magnetoplumbite-type Fe₁₂BaO₁₉ was studied in PBEsol, where its unit cell volume (Z = 2) equals 602.9 Å³.